Q: What does GAM give for a neutral K vacancy in cesium potassium antimonide CsKSb₃ (Fmmm, orthorhombic) (30-atom supercell) (remark: doubtful)?
A: The total magnetic moment per cell is 0.000 Bohr magnetons and the maximum local spin moment is 0.000 Bohr magnetons.

Task: estimate the rMS-RPBEl result for a neutral Cd-on-Te antisite defect (site 2 of 7) in cadmium mercury telluride Cd₆HgTe₇ (R3m, rhombohedral) (42-atom supercell).
Answer: total magnetic moment per cell 0.000 Bohr magnetons and maximum local spin moment 0.000 Bohr magnetons

Q: What does DFT (r2SCAN) give for neutral interstitial Ar in monoclinic CuBa₂Si₂O₇ (24-atom supercell) (remark: doubtful: two programs disagree under PBEsol)?
A: The total magnetic moment per cell is 2 Bohr magnetons and the maximum local spin moment is 0.673 Bohr magnetons.

Task: estimate the LAK result for a neutral N self-interstitial in indium gallium aluminum nitride In₂Ga₂AlN₅ (Cm, monoclinic) (30-atom supercell).
Answer: total magnetic moment per cell 1.011 Bohr magnetons and maximum local spin moment 0.338 Bohr magnetons

Q: What does r2SCAN+D4 give for a neutral Sb vacancy (site 1 of 4) in indium gallium antimonide InGa₃Sb₄ (Pm, monoclinic) (32-atom supercell) (remark: doubtful: the moment doesn't fit the electron count, so bands are partly filled on this k-mesh)?
A: The total magnetic moment per cell is 0.684 Bohr magnetons and the maximum local spin moment is 0.140 Bohr magnetons.

Task: estimate the DFT (r2SCAN) result for Pb substituting for Nb in barium niobium oxide BaNb₂O₆ (Pbam, orthorhombic) (25% Pb-doped) (remark: doubtful).
Answer: total magnetic moment per cell 1 Bohr magnetons

Task: estimate the DFT-LDA result for a neutral S vacancy in MoSTe (P-6m2) (54-atom cell).
Answer: total magnetic moment per cell 0.006 Bohr magnetons and maximum local spin moment 0.000 Bohr magnetons

Task: estimate the DFT-LDA result for C substituting for S (site 1 of 2) in 4H-ZnS (sublattice concentration 1/16) (remark: doubtful: the moment doesn't fit the electron count, so bands are partly filled on this k-mesh).
Answer: total magnetic moment per cell 1.144 Bohr magnetons and maximum local spin moment 0.582 Bohr magnetons

Task: estimate the DFT (r2SCAN) result for a neutral Mg vacancy (site 2 of 3) in Cd₃Mg₃S₂Se₄ (Cm, monoclinic) (36-atom supercell).
Answer: total magnetic moment per cell 2 Bohr magnetons and maximum local spin moment 0.331 Bohr magnetons

Q: What does r2SCAN+D3(BJ)-ATM give for a neutral Al vacancy (site 1 of 2) in GaAl3N4 (I-42m) (40-atom cell)?
A: The total magnetic moment per cell is 3 Bohr magnetons and the maximum local spin moment is 0.531 Bohr magnetons.

Task: estimate the DFT (r2SCAN) result for a neutral O vacancy (site 5 of 5) in vanadium oxide V₂O₅ (Cc, monoclinic) (28-atom supercell).
Answer: total magnetic moment per cell 2 Bohr magnetons and maximum local spin moment 0.731 Bohr magnetons

Task: estimate the DFT (PBEsol) result for Ag substituting for Cu in calcium copper platinum oxide CaCuPtO₄ (Imma, orthorhombic) (sublattice concentration 1/4) (remark: doubtful: the moment doesn't fit the electron count, so bands are partly filled on this k-mesh).
Answer: total magnetic moment per cell 2.667 Bohr magnetons and maximum local spin moment 0.478 Bohr magnetons